{"formula": "Ba6Ti2Nb10Si8O51", "sg": "P1", "xc": "r2SCAN meta-GGA", "occupation n_5p per Ba atom": 5.9, "occupied Ba 5p band centre relative to the VBM [eV]": -10.26, "occupation n_3d per Ti atom": 2.0, "occupied Ti 3d band centre relative to the VBM [eV]": -2.95, "occupation n_4d per Nb atom": 2.5, "occupied Nb 4d band centre relative to the VBM [eV]": -3.50}
{"formula": "W2S3Te", "sg": "P3m1", "case": "[11-20] axis strained uniaxially by +2%", "xc": "r2SCAN+D3(BJ)", "mean ε_trans [%]": -0.367}
{"formula": "Ba6P3Cl2", "sg": "C2/m", "xc": "r2SCAN+rVV10 shifted to the HSE06 gap", "calculated absorption onset relative to the band gap [eV]": 0.34, "photon energy at which the direct absorption coefficient reaches 10 μm⁻¹ [eV]": 1.92, "direct optical absorption coefficient α at λ = 589 nm [per μm]": 17, "maximum theoretical PV efficiency for a 0.5-micrometer-thick absorber (direct absorption only) [%]": 15.0}
{"formula": "Na7Co2O6", "sg": "C2/c", "xc": "optB86b-vdW", "enthalpy of formation [eV/atom]": -1.4}
{"formula": "monoclinic ScOF", "sg": "P21/c", "xc": "r2SCAN meta-GGA", "elastic modulus c44 [GPa]": 67.2, "elastic modulus c55 [GPa]": 52.3, "elastic modulus c66 [GPa]": 70.8, "elastic modulus c15 [GPa]": 36.9, "elastic modulus c25 [GPa]": -6.3, "elastic modulus c35 [GPa]": -16.7}
{"formula": "Fe4In2O9", "sg": "R-3c", "xc": "r2SCAN+U", "bulk modulus B0 [GPa]": 189}
{"formula": "La/ZnS(110) interface", "xc": "r2SCAN meta-GGA", "γ_int [J m-2]": -4.86}
{"formula": "Cr6AgSe8", "sg": "R-3", "xc": "PBEsol+DMFT", "largest persistent d-electron local moment in the paramagnet [Bohr magnetons]": 0.386, "largest equal-time local magnetic moment of any d shell [Bohr magnetons]": 1.983, "quasi-particle mass in units of the bare band mass": 1.382}
{"formula": "C10H14B2CdCl4N2O4", "sg": "P-1", "case": "self-trapped hole (STH)", "xc": "r2SCAN+rVV10", "EST [eV]": 0.83, "Et − Ev [eV]": 2.31, "energy cost of the lattice distortion [eV]": 1.48, "hopping barrier [eV]": 0.19}
{"formula": "Hf6Zr2N", "sg": "Fm-3m", "xc": "r2SCAN meta-GGA", "interband part of Im ε(ω) at a photon energy of 3 eV": 10, "interband part of Im ε(ω) at a photon energy of 5 eV": 6.9}
{"formula": "KLiN2H4S2O6", "sg": "P21", "xc": "r2SCAN shifted to the HSE06 gap", "photon energy at which the direct absorption coefficient reaches 1 μm⁻¹ [eV]": 8.15, "calculated absorption onset relative to the band gap [eV]": 0.86, "photon energy at which the direct absorption coefficient reaches 10 μm⁻¹ [eV]": 9.29, "direct optical absorption coefficient α at λ = 589 nm [per μm]": 0.00, "maximum theoretical PV efficiency for a 0.5-micrometer-thick absorber (direct absorption only) [%]": 0.0}
{"formula": "Tl2CuCoF6", "sg": "I4/mmm", "xc": "r2SCAN+U", "net spin moment [μ_B/atom]": 0.2}
{"formula": "Rb2KPuCl6", "sg": "P21/c", "xc": "r2SCAN+U", "magnetic polarization J [T]": 0.17}
{"formula": "Ba2InO3F", "sg": "P4/nmm", "xc": "r2SCAN meta-GGA", "electric field gradient Vzz at In [×10²¹ V/m²]": 7.56, "asymmetry parameter of the electric field gradient at In": 0.00, "absolute value of the nuclear quadrupole coupling constant of indium [MHz]": 141, "frequency of the uppermost In NQR line [MHz]": 23.5, "electric field gradient Vzz at F [×10²¹ V/m²]": 0.022, "asymmetry parameter of the electric field gradient at F": 0.00}
{"formula": "crystalline AgTi on amorphous HfSiO4 with 2 O/nm² between them", "xc": "r2SCAN meta-GGA", "remark": "a learned potential made the glass; this method failed its lab check", "gate electrode EWF [eV]": 4.012}
{"formula": "Si2TeSe3", "sg": "Cm", "xc": "r2SCAN+rVV10", "cell volume per atom [Å³/atom]": 30}